We ran PBE on MgY2NiAg (Cmmm) and found that its unit-cell volume (Z = 4) is 450.1 Å³ and its volume per atom is 22.51 Å³. We ran r²SCAN+U on RbV3O6 (P21/m) and found that its cell volume (20 atoms) is 301.2 Å³ and its volume per atom is 15.06 Å³. We ran r²SCAN on TiTaFe2 (Fm-3m) and found that its unit cell volume is 219.8 Å³ and its number of formula units Z is 4. We ran PBE+U on NiFe2Cr2O8 (Cmce) and found that its unit cell volume (52 atoms) is 582.4 Å³. When PtGeSb (P21/c) is calculated with r²SCAN, the unit-cell volume (Z = 4) is 247.0 Å³ and the volume per atom is 20.58 Å³. We ran PET-OMAD-S (machine-learned potential) on ZrVMoGa4 (I-4m2) and found that its unit cell volume (14 atoms) is 215.1 Å³ and its volume per atom is 15.36 Å³. When BaLaGaO4 (P212121) is calculated with r²SCAN+rVV10, the volume of the conventional unit cell is 425.9 Å³, the number of formula units Z is 4 and the volume per atom is 15.21 Å³. We ran GFN1-xTB (tight binding) on Ti3C (R-3c) and found that its cell volume (hexagonal axes, 24 atoms) is 337.9 Å³ and its volume per atom is 14.08 Å³. We ran MACE-MPA-0 (machine-learned potential) on HfZrTiO6 (P3m1) and found that its cell volume V (9 atoms) is 95.24 Å³. When InGa5PAs5 (P1) is calculated with SevenNet-0 (machine-learned potential), the cell volume V is 289.1 Å³ and the number of atoms in the cell is 12. When In3AlAs2Sb2 (P3m1) is calculated with MS0, the unit-cell volume (8 atoms) is 241.3 Å³. When AlN (aluminium nitride) (F-43m) is calculated with PET-OMat-S (machine-learned potential), the unit cell volume (8 atoms) is 85.30 Å³. When elpasolite caesium lithium yttrium chloride is calculated with WC, the unit cell volume (Z = 4) is 1086 Å³. We ran TM on SmIr2Sn2 (I4/mmm) and found that its cell volume V is 212.7 Å³ and its number of atoms in the cell is 10. We ran r²SCAN+rVV10 on NbSe5 (P-1) and found that its cell volume is 306.8 Å³ and its number of formula units Z is 2. We ran SCAN+rVV10 on CaF2-type platinum dialuminide and found that its conventional cell volume is 201.0 Å³ and its number of atoms in the cell is 12. We ran PET-OMAD-S (machine-learned potential) on Pt4GeSi3 (Pmc21) and found that its unit-cell volume (16 atoms) is 243.0 Å³. We ran PBE on LaMgPd2 (Fm-3m) and found that its unit cell volume (Z = 4) is 344.5 Å³. We ran PBEsol on GeSi6C7 (I-4m2) and found that its unit cell volume is 295.4 Å³, its number of atoms in the cell is 28 and its volume per atom is 10.55 Å³. When Sn3Si5 (R3m) is calculated with HSE06, the unit-cell volume (hexagonal axes) is 606.6 Å³ and the number of atoms in the cell is 24. When Li3RhO3 (P1) is calculated with r²SCAN, the volume of the unit cell (14 atoms) is 123.3 Å³. When ZrNbB4 (Immm) is calculated with PBE, the unit-cell volume is 116.9 Å³ and the number of formula units Z is 2. When Y2CuInSe4 (Cmcm) is calculated with r²SCAN+rVV10, the cell volume (Z = 4) is 800.3 Å³. When GaIrWO6 (P42nm) is calculated with r²SCANh, the unit-cell volume is 189.4 Å³ and the number of atoms in the cell is 18. We ran PET-OMat-S (machine-learned potential) on L12 triiron aluminide and found that its conventional cell volume is 48.66 Å³, its number of atoms in the cell is 4 and its volume per atom is 12.16 Å³. When Ni4Ti3Al (Im-3m) is calculated with EAM (force field), the conventional cell volume is 224.8 Å³ and the number of atoms in the cell is 16. When Ba3Au2Hg2Sb4 (P-3m1) is calculated with r²SCAN, the volume of the unit cell is 351.3 Å³ and the number of atoms in the cell is 11. We ran r²SCAN on Ca2Ni3O8 (C2/m) and found that its unit cell volume (Z = 2) is 287.1 Å³ and its volume per atom is 11.04 Å³. We ran PBE+D3(BJ) on CaZnAsI (Pmm2) and found that its volume of the conventional unit cell (Z = 1) is 136.6 Å³ and its volume per atom is 34.16 Å³. When Ba3ScRuSbO4 (P4/nmm) is calculated with r²SCAN+rVV10, the unit-cell volume is 390.4 Å³ and the number of atoms in the cell is 20. When Zr4PtGa (I422) is calculated with PBEsol, the conventional cell volume is 235.6 Å³ and the number of formula units Z is 2. When Ga7P6As (R3m) is calculated with GFN1-xTB (tight binding), the unit cell volume (hexagonal axes, Z = 3) is 953.3 Å³.